Calculated properties

Crystal	Space group	Case	Functional	Remark	Result
orthorhombic ZnSr₂P₂	Cmc2₁	strontium-on-zinc antisite (Sr_{Zn}), growth conditions giving the lowest defect formation energy	r²SCAN+rVV10 with HSE06 band edges	-	formation energy E_f of the defect with charge 0 for a Fermi level at the top of the valence band 1.31 eV
trigonal Hf₂CN₄	P-3m1	substitutional silicon impurity at the nitrogen site (Si_{N}), 2c site (0, 0, 0.15), in equilibrium with the host's decomposition products	r²SCAN with HSE06 band edges	further charges may be stable	formation energy E_f of the defect with charge +3 for a Fermi level at the top of the valence band 3.21 eV; formation energy E_f of the defect with charge +2 for a Fermi level at the top of the valence band 4.69 eV; formation energy E_f of the defect with charge +1 for a Fermi level at the top of the valence band 5.43 eV; formation energy E_f of the defect with charge 0 for a Fermi level at the top of the valence band 7.48 eV; formation energy E_f of the defect with charge -1 for a Fermi level at the top of the valence band 9.67 eV
monoclinic ZnCdSe₂	Cm	hydrogen at an interstitial site (Hᵢ), growth conditions giving the lowest defect formation energy	r²SCAN+rVV10 with HSE06 band edges	-	formation energy E_f of the defect with charge +1 for a Fermi level at the top of the valence band 0.81 eV; formation energy E_f of the defect with charge -1 for a Fermi level at the top of the valence band 3.62 eV
orthorhombic MoWS₄	Cmm2	substitutional niobium impurity at the tungsten site (Nb_{W}), growth conditions giving the lowest defect formation energy	r²SCAN+rVV10 with HSE06 band edges	-	formation energy E_f of the defect with charge 0 for a Fermi level at the top of the valence band 0.18 eV; formation energy E_f of the defect with charge -1 for a Fermi level at the top of the valence band 0.28 eV
orthorhombic CaB₄S₇	Pmn2₁	substitutional lithium impurity at the calcium site (Li_{Ca}), growth conditions giving the lowest defect formation energy	r²SCAN with HSE06 band edges	further charges may be stable	formation energy E_f of the defect with charge 0 for a Fermi level at the top of the valence band 1.26 eV; formation energy E_f of the defect with charge -1 for a Fermi level at the top of the valence band 1.85 eV
monoclinic Y₄GeTe₄	C2/m	substitutional fluorine impurity at the tellurium site (F_{Te}), Wyckoff position 4i (0.4, 0, 0.6), at the chemical potential limit that most favours the defect	r²SCAN+rVV10 with HSE06 band edges	-	formation energy E_f of the defect with charge +1 for a Fermi level at the top of the valence band 0.83 eV; formation energy E_f of the defect with charge 0 for a Fermi level at the top of the valence band 1.00 eV
monoclinic YBaKSi₂O₇	P2₁/c	substitutional phosphorus impurity at the silicon site (P_{Si}), 4e site at (0.33, 0.73, 0.38), most favorable growth conditions for the defect	r²SCAN with HSE06 band edges	-	formation energy E_f of the defect with charge +1 for a Fermi level at the top of the valence band -3.37 eV; formation energy E_f of the defect with charge -1 for a Fermi level at the top of the valence band 6.83 eV
tetragonal GeS₂	P4₂/nmc	substitutional aluminum impurity at the germanium site (Al_{Ge}), growth conditions giving the lowest defect formation energy	r²SCAN+rVV10 with HSE06 band edges	further charges may be stable	formation energy E_f of the defect with charge 0 for a Fermi level at the top of the valence band 0.69 eV; formation energy E_f of the defect with charge -1 for a Fermi level at the top of the valence band 1.48 eV
triclinic Pb₂B₂O₅	P1	substitutional bismuth impurity at the lead site (Bi_{Pb}), 1a site (0.75, 0.49, 0.17), most favorable growth conditions for the defect	r²SCAN with HSE06 band edges	further charges may be stable	formation energy E_f of the defect with charge +1 for a Fermi level at the top of the valence band -1.86 eV; formation energy E_f of the defect with charge 0 for a Fermi level at the top of the valence band 1.05 eV; formation energy E_f of the defect with charge -1 for a Fermi level at the top of the valence band 3.98 eV
monoclinic Er₃NdS₆	P2₁/m	neodymium-site vacancy (V_{Nd}), growth conditions giving the lowest defect formation energy	r²SCAN with HSE06 band edges	further charges may be stable	formation energy E_f of the defect with charge +1 for a Fermi level at the top of the valence band 1.70 eV; formation energy E_f of the defect with charge -1 for a Fermi level at the top of the valence band 2.92 eV; formation energy E_f of the defect with charge -3 for a Fermi level at the top of the valence band 4.82 eV
Sc2CF2	P-3m1	interstitial C, in the growth that favours it most	r²SCAN+rVV10 with HSE06 band edges	-	formation energy E_f of the defect with charge +1 for a Fermi level at the top of the valence band 1.61 eV; formation energy E_f of the defect with charge 0 for a Fermi level at the top of the valence band 2.59 eV; formation energy E_f of the defect with charge -1 for a Fermi level at the top of the valence band 3.89 eV
orthorhombic SnGeO₄	Cmmm	substitutional antimony impurity at the tin site (Sb_{Sn}), growth conditions giving the lowest defect formation energy	r²SCAN with HSE06 band edges	further charges may be stable	formation energy E_f of the defect with charge +1 for a Fermi level at the top of the valence band -2.79 eV
orthorhombic BiMg₂O₆P	Pnma	magnesium-on-bismuth antisite (Mg_{Bi}), growth conditions giving the lowest defect formation energy	r²SCAN with HSE06 band edges	-	formation energy E_f of the defect with charge +1 for a Fermi level at the top of the valence band 2.21 eV; formation energy E_f of the defect with charge 0 for a Fermi level at the top of the valence band 2.21 eV; formation energy E_f of the defect with charge -1 for a Fermi level at the top of the valence band 3.73 eV
monoclinic Sn₂Zn₂As₃P	C2	arsenic-site vacancy (V_{As}), 2a site (0, 0.77, 0), most favorable growth conditions for the defect	r²SCAN+rVV10 with HSE06 band edges	further charges may be stable	formation energy E_f of the defect with charge 0 for a Fermi level at the top of the valence band 1.48 eV; formation energy E_f of the defect with charge -1 for a Fermi level at the top of the valence band 2.17 eV
orthorhombic CaSrSi	Pnma	substitutional europium impurity at the calcium site (Eu_{Ca}), growth conditions giving the lowest defect formation energy	r²SCAN with HSE06 band edges	-	formation energy E_f of the defect with charge +1 for a Fermi level at the top of the valence band -0.24 eV; formation energy E_f of the defect with charge 0 for a Fermi level at the top of the valence band -0.04 eV
orthorhombic In₂CaS₄	Cccm	indium interstitial (Inᵢ), growth conditions giving the lowest defect formation energy	r²SCAN with HSE06 band edges	further charges may be stable	formation energy E_f of the defect with charge +3 for a Fermi level at the top of the valence band -2.14 eV; formation energy E_f of the defect with charge +2 for a Fermi level at the top of the valence band -1.51 eV; formation energy E_f of the defect with charge +1 for a Fermi level at the top of the valence band -0.84 eV; formation energy E_f of the defect with charge 0 for a Fermi level at the top of the valence band 2.24 eV
AlSb	-	antimony-on-aluminum antisite (Sb_{Al}), growth conditions giving the lowest defect formation energy	r²SCAN+rVV10 with HSE06 band edges	-	formation energy E_f of the defect with charge +2 for a Fermi level at the top of the valence band 0.17 eV; formation energy E_f of the defect with charge +1 for a Fermi level at the top of the valence band 0.62 eV; formation energy E_f of the defect with charge 0 for a Fermi level at the top of the valence band 1.52 eV; formation energy E_f of the defect with charge -1 for a Fermi level at the top of the valence band 3.17 eV; formation energy E_f of the defect with charge -2 for a Fermi level at the top of the valence band 4.97 eV; formation energy E_f of the defect with charge -3 for a Fermi level at the top of the valence band 7.10 eV
Mg2ZnO3	Cmc21	Mg on Zn's site, in the growth that favours it most	r²SCAN with HSE06 band edges	-	formation energy E_f of the defect with charge 0 for a Fermi level at the top of the valence band 0.16 eV
monoclinic Si₂Se₃S	Cm	substitutional phosphorus impurity at the silicon site (P_{Si}), growth conditions giving the lowest defect formation energy	r²SCAN+rVV10 with HSE06 band edges	-	formation energy E_f of the defect with charge +1 for a Fermi level at the top of the valence band -0.37 eV; formation energy E_f of the defect with charge 0 for a Fermi level at the top of the valence band 1.01 eV; formation energy E_f of the defect with charge -1 for a Fermi level at the top of the valence band 2.92 eV
cubic Pt₂Bi₂O₇	Fd-3m	substitutional fluorine impurity at the oxygen site (F_{O}), Wyckoff 8a, (x, y, z) = (0.12, 0.12, 0.12), μ_i fixed by the compound's decomposition products	r²SCAN with HSE06 band edges	further charges may be stable	formation energy E_f of the defect with charge +1 for a Fermi level at the top of the valence band 0.03 eV
triclinic As₂Se₃	P-1	substitutional phosphorus impurity at the selenium site (P_{Se}), Wyckoff position 2i (0.23, 0.38, 0.24), at the chemical potential limit that most favours the defect	r²SCAN+rVV10 with HSE06 band edges	-	formation energy E_f of the defect with charge +1 for a Fermi level at the top of the valence band 0.74 eV; formation energy E_f of the defect with charge 0 for a Fermi level at the top of the valence band 1.19 eV; formation energy E_f of the defect with charge -1 for a Fermi level at the top of the valence band 2.04 eV
tetragonal KNa₂O₂H	I4mm	potassium-site vacancy (V_{K}), growth conditions giving the lowest defect formation energy	r²SCAN with HSE06 band edges	further charges may be stable	formation energy E_f of the defect with charge 0 for a Fermi level at the top of the valence band 0.94 eV; formation energy E_f of the defect with charge -1 for a Fermi level at the top of the valence band 2.22 eV
γ-Y₂Si₂O₇	-	substitutional chromium impurity at the yttrium site (Cr_{Y}), growth conditions giving the lowest defect formation energy	r²SCAN with HSE06 band edges	-	formation energy E_f of the defect with charge +3 for a Fermi level at the top of the valence band -0.88 eV; formation energy E_f of the defect with charge +2 for a Fermi level at the top of the valence band -0.97 eV; formation energy E_f of the defect with charge +1 for a Fermi level at the top of the valence band -0.42 eV; formation energy E_f of the defect with charge 0 for a Fermi level at the top of the valence band 1.00 eV; formation energy E_f of the defect with charge -1 for a Fermi level at the top of the valence band 5.56 eV; formation energy E_f of the defect with charge -2 for a Fermi level at the top of the valence band 12.15 eV
ZnO	-	substitutional carbon impurity at the oxygen site (C_{O}), growth conditions giving the lowest defect formation energy	r²SCAN with HSE06 band edges	-	formation energy E_f of the defect with charge +4 for a Fermi level at the top of the valence band 0.21 eV; formation energy E_f of the defect with charge +3 for a Fermi level at the top of the valence band 0.65 eV; formation energy E_f of the defect with charge +1 for a Fermi level at the top of the valence band 2.91 eV; formation energy E_f of the defect with charge 0 for a Fermi level at the top of the valence band 4.27 eV; formation energy E_f of the defect with charge -1 for a Fermi level at the top of the valence band 6.47 eV; formation energy E_f of the defect with charge -2 for a Fermi level at the top of the valence band 9.67 eV